Task: estimate the PET-OMAD-S (machine-learned potential) result for HgScAu2Si2 (P-6m2) (+4.5% biaxial strain in the (0001) plane, other dimensions held).
Answer: strain energy E_s 50.72 meV atom⁻¹ and mean in-plane stress (negative in compression) 8.480 GPa

Task: estimate the EAM (force field) result for TiWMoCo (Imm2) (+1% uniaxial strain along [010]).
Answer: strain energy E_s 1.100 meV atom⁻¹ and stress along the uniaxial loading direction (positive for tension) 2.316 GPa

Task: estimate the DFT-r2SCAN result for In2O3 (indium sesquioxide) (Pbcn) (+1.2% shear deformation between [001] and [010]).
Answer: strain energy E_s 0.360 meV atom⁻¹ and shear stress τ 0.765 GPa

Q: What does DFT-r2SCAN give for RuIn3 intermetallic (P42/mnm) (+3.6% shear deformation between [001] and [110])?
A: The strain energy E_s is 5.988 meV atom⁻¹ and the shear stress τ is 2.367 GPa.

Task: estimate the DFT-r2SCAN result for SnHgNa2S2Te2 (Fmm2) (+1.5% axial strain in the [001] direction).
Answer: strain energy E_s 0.492 meV atom⁻¹ and stress along the uniaxial loading direction (positive for tension) 0.330 GPa

Task: estimate the WC result for BeGaAlSe4 (beryllium gallium aluminum selenide) (I-4) (+0.8% (001) biaxial strain).
Answer: strain energy E_s 0.566 meV atom⁻¹ and mean in-plane stress (negative in compression) 0.579 GPa

Q: What does MACE-MPA-0 (machine-learned potential) give for B2PAs (R3m) (-2.4% biaxial strain in the (10-10) plane)?
A: The strain energy E_s is 16.44 meV atom⁻¹ and the mean in-plane stress (negative in compression) is -8.780 GPa.

Q: What does rev-vdW-DF2 give for GaCu2BS4 (I-4) (+1.5% axial strain in the [100] direction)?
A: The strain energy E_s is 0.909 meV atom⁻¹ and the stress along the uniaxial loading direction (positive for tension) is 1.220 GPa.

Q: What does DFT-r2SCAN give for low-pressure magnesium boronitride (+1% biaxial (11-20) strain at constant perpendicular cell length)?
A: The strain energy E_s is 1.809 meV atom⁻¹ and the mean in-plane stress (negative in compression) is 2.559 GPa.

Task: estimate the MACE-MPA-0 (machine-learned potential) result for LaNiO2 (P4/mmm) (+2.4% uniaxial strain along [001], other dimensions held).
Answer: strain energy E_s 2.973 meV atom⁻¹ and stress along the uniaxial loading direction (positive for tension) 2.444 GPa

Task: estimate the PET-OMat-S (machine-learned potential) result for Ba3FeSn2O9 (barium iron tin oxide) (P-3m1) (uniaxial strain ∥ [11-20]: +1.6%, transverse dimensions constant).
Answer: strain energy E_s 2.387 meV atom⁻¹ and stress along the uniaxial loading direction (positive for tension) 3.298 GPa

Task: estimate the DFT-PBEsol result for PbSnMg2S2Se2 (Cm) (+2% axial strain in the [001] direction).
Answer: strain energy E_s 1.333 meV atom⁻¹ and stress along the uniaxial loading direction (positive for tension) 0.963 GPa

Q: What does DFT-PBEsol give for Ba4SrO5 (barium strontium oxide) (I4/m) (+1.12% shear deformation between [110] and [001])?
A: The strain energy E_s is 0.285 meV atom⁻¹ and the shear stress τ is 0.411 GPa.

Task: estimate the PET-OMAD-S (machine-learned potential) result for MgS2 (magnesium sulfide) (Pa-3) (+1% (001) biaxial strain).
Answer: strain energy E_s 1.489 meV atom⁻¹ and mean in-plane stress (negative in compression) 1.247 GPa

Q: What does MACE-MPA-0 (machine-learned potential) give for HgCd4Se2Te3 (R3m) (+1.2% axial strain in the [11-20] direction)?
A: The strain energy E_s is 0.543 meV atom⁻¹ and the stress along the uniaxial loading direction (positive for tension) is 0.423 GPa.

Q: What does r2SCAN+rVV10 give for Pb5SnTe6 (lead tin telluride) (C2/m) (+2.25% biaxial (100) strain at constant perpendicular cell length)?
A: The strain energy E_s is 10.21 meV atom⁻¹ and the mean in-plane stress (negative in compression) is 2.048 GPa.

Q: What does rVV10 give for Si2H2Cl4 (P21/c) (+0.5% uniaxial strain along [001])?
A: The strain energy E_s is 0.012 meV atom⁻¹ and the stress along the uniaxial loading direction (positive for tension) is 0.035 GPa.

Q: What does optB88-vdW give for ScAlN2 (scandium aluminum nitride) (R-3m) (uniaxial strain ∥ [11-20]: -2.4%, transverse dimensions constant)?
A: The strain energy E_s is 8.937 meV atom⁻¹ and the stress along the uniaxial loading direction (positive for tension) is -11.99 GPa.

Task: estimate the SevenNet-0 (machine-learned potential) result for SnLi2GeSe3S (Cm) (-0.8% (100) biaxial strain).
Answer: strain energy E_s 0.473 meV atom⁻¹ and mean in-plane stress (negative in compression) -0.399 GPa

Task: estimate the DFT-PBEsol result for AgBC4N4 (P-43m) (+0.8% uniaxial strain along [001]).
Answer: strain energy E_s 0.026 meV atom⁻¹ and stress along the uniaxial loading direction (positive for tension) 0.058 GPa

Q: What does r2SCAN+rVV10 give for In4SnO8 (indium tin oxide) (C2/m) (uniaxial strain ∥ [001]: -2.4%, transverse dimensions constant)?
A: The strain energy E_s is 4.986 meV atom⁻¹ and the stress along the uniaxial loading direction (positive for tension) is -4.824 GPa.

Task: estimate the HSEsol+SOC result for TlSe-type InGaSe2 (I4/mcm) (+3.6% biaxial strain in the (001) plane).
Answer: strain energy E_s 11.66 meV atom⁻¹ and mean in-plane stress (negative in compression) 1.952 GPa

Task: estimate the rigid-ion Morse (force field) result for kyanite (Al2SiO5) (P-1) (+2% biaxial strain in the (001) plane, other dimensions held) (remark: doubtful: a label or description may not fit the structure that was computed).
Answer: strain energy E_s 9.887 meV atom⁻¹ and mean in-plane stress (negative in compression) 8.261 GPa

Task: estimate the DFT (LDA) result for In2GaAlSe4 (indium gallium aluminum selenide) (C2) (+1.5% (001) biaxial strain).
Answer: strain energy E_s 1.936 meV atom⁻¹ and mean in-plane stress (negative in compression) 0.771 GPa